According to hybrid DFT (HSE06), Al8P4As3Sb (space group P3m1) has a unit cell volume of 358.5 Å³ and a number of atoms in the cell of 16.

According to r2SCAN+rVV10, BAsO3Se (space group P1) has a unit cell volume of 1143 Å³, a number of atoms in the cell of 72 and a volume per atom of 15.87 Å³.

At the DFT (PBEsol) level, 4H-germanium shows a unit cell volume of 182.5 Å³, a number of atoms in the cell of 8 and a volume per atom of 22.81 Å³.

According to r2SCAN+D4, ThTe2I2 (space group C2/m) has a unit cell volume (20 atoms) of 819.6 Å³.

According to DFT (PBEsol), CdHg4S5 (space group I-4) has a unit cell volume of 507.6 Å³, a number of formula units Z of 2 and a volume per atom of 25.38 Å³.

At the r2SCAN+rVV10 level, K2V3O8 (space group P4bm) shows a unit cell volume of 401.4 Å³, a number of atoms in the cell of 26 and a volume per atom of 15.44 Å³.

According to hybrid DFT (HSE06), Lu2MoWN6 (space group R3) has a unit cell volume (hexagonal axes) of 364.1 Å³ and a number of atoms in the cell of 30.

According to MS2, RhAu3 (space group Pm-3m) has a unit cell volume of 65.16 Å³, a number of formula units Z of 1 and a volume per atom of 16.29 Å³.

At the DFT (r2SCAN) level, Pd3S2 (space group R32) shows a unit cell volume (hexagonal axes) of 257.6 Å³ and a number of formula units Z of 3.

According to DFT (PBEsol), Pb3In5 (space group C222) has a unit cell volume (Z = 2) of 440.0 Å³.

At the optB88-vdW level, CaC2-type lutetium dicarbide shows a unit cell volume of 76.28 Å³, a number of formula units Z of 2 and a volume per atom of 12.71 Å³.

According to DFT (LDA), B1 scandium(III) nitride has a unit cell volume of 87.15 Å³, a number of formula units Z of 4 and a volume per atom of 10.89 Å³.

At the DFT (PBEsol) level, Sc2MoB6 (space group P6/mmm) shows a unit cell volume of 82.50 Å³ and a number of atoms in the cell of 9.

According to rev-vdW-DF2, wurtzite aluminium arsenide has a unit cell volume of 93.91 Å³, a number of formula units Z of 2 and a volume per atom of 23.48 Å³.

According to DFT (PBEsol), trigonal strontium digermanide has a unit cell volume (3 atoms) of 74.07 Å³.

At the DFT (PBE) level, bismuth oxyselenide (space group I4/mmm) shows a unit cell volume of 191.5 Å³ and a number of atoms in the cell of 10.

According to DFT (r2SCAN), Ca2EuTaO6 (space group Pc) has a unit cell volume (Z = 2) of 265.0 Å³ and a volume per atom of 13.25 Å³.

According to r2SCAN+U, gamma-trititanium pentaoxide has a unit cell volume (32 atoms) of 348.8 Å³ and a volume per atom of 10.90 Å³.

According to DFT (r2SCAN), ZnIn2GeO6 (space group P-6m2) has a unit cell volume of 119.9 Å³ and a number of formula units Z of 1.

According to DFT (PBEsol), Pb3HfNb2O9 (space group Cmmm) has a unit cell volume of 402.4 Å³ and a number of atoms in the cell of 30.

At the PET-OMat-S+D3(BJ) (machine-learned potential) level, MgHgZn2Te2Se2 (space group C2) shows a unit cell volume of 445.8 Å³ and a number of atoms in the cell of 16.

According to PET-OMAD-S (machine-learned potential), ScZrN2 (space group P4/mmm) has a unit cell volume (4 atoms) of 45.70 Å³ and a volume per atom of 11.42 Å³.

At the PET-OMAD-S (machine-learned potential) level, Zn6S5Se (space group P31m) shows a unit cell volume of 236.7 Å³ and a number of formula units Z of 1.

At the RPBE+U level, Zn2HfTiO6 (space group C2/m) shows a unit cell volume (20 atoms) of 263.1 Å³.

At the DFT (PBE) level, Mn3IrN (space group P-4m2) shows a unit cell volume of 57.61 Å³ and a number of atoms in the cell of 5.

According to optB88-vdW, diindium trioxide (space group R3m) has a unit cell volume (hexagonal axes) of 210.7 Å³, a number of formula units Z of 3 and a volume per atom of 14.04 Å³.

At the DFT (PBEsol) level, TiZnSb (space group P4/nmm) shows a unit cell volume (Z = 2) of 112.0 Å³.

At the HISS level, CsYIn2Br6 (space group R3) shows a unit cell volume (hexagonal axes) of 1259 Å³ and a number of atoms in the cell of 30.

At the DFT (PBEsol) level, Ba3In2Sb4 (space group C2/m) shows a unit cell volume (Z = 2) of 635.4 Å³ and a volume per atom of 35.30 Å³.

At the DFT (r2SCAN) level, Al2PN (space group Cm) shows a unit cell volume (24 atoms) of 350.6 Å³.

According to rev-vdW-DF2, LuNbN2 (space group P6_3/mmc) has a unit cell volume (Z = 2) of 93.12 Å³.

According to PET-OMAD-S (machine-learned potential), dicobalt silicide (space group P6_3/mmc) has a unit cell volume (6 atoms) of 61.82 Å³.